formula; space group; system; experiment; theory; result
zinc-blende CuCl; F-43m; -; band gap = 3.4 eV (zincblende); r2SCAN; theoretical smallest direct gap 0.97 eV
Br2Ni; No. 166; ultrathin sheet, 2 layers thick; -; LDA; cleaving energy 0.22 J/m^2
La2S3; No. 62; -; formation enthalpy = -1184.1 kJ/mol (rhomb, 298 K); r2SCAN; formation energy -2.52 eV per atom
C2SiZr; No. 156; -1.5% (0001) biaxial strain; -; PBE0; theoretical band gap Eg 1.84 eV
half-Heusler GePtZr; -; lattice fixed to that of TiPtGe; -; LDA; theoretical minimum direct band gap 1.962 eV
Ba3Ga3Si2AsO14; P321; -; -; r2SCAN; "optical dielectric constant 3.25; frequency of the softest optical mode at the Brillouin-zone center 84 1/cm; ω_max(Γ) with LO–TO splitting 1030 1/cm; average frequency of the IR-active modes 140 1/cm"
Au2BaSe2; No. 69; -; -; r²SCAN+rVV10; theoretical band gap Eg 0.85 eV
GdIr4B4; P42/n; -; -; r2SCAN; formation energy -0.62 eV per atom
fcc Pt; -; biaxially strained by +3% in the (001) plane, cell otherwise fixed; unstrained Pt (Fm-3m): resistivity = 10.5 μΩ cm (bulk value); r2SCAN; electrical resistivity at 300 K 16.7 micro-ohm cm
ilmenite-type O3TiZn; -; -; band gap = 3.1 eV; G0W0 with the Bethe-Salpeter equation (from r²SCAN); "theoretical optical band gap (G0W0-BSE) 4.52 eV; energy of the lowest-lying direct excitonic state at the G₀W₀+BSE level 4.53 eV; theoretical Eb of the optical-gap exciton 0.52 eV"
Be2Gd; No. 227; -; -; r²SCAN+rVV10; "maximum atomic magnetic moment μ_max 7.15 μB; magnetization 0.00 T; unsigned degree of spin polarisation at EF 0.0 %; energy by which FM order is favored over the best competing order -63 meV per magnetic atom"
CoGaAl2O6; R3; -; -; r²SCAN+U; K0 253 GPa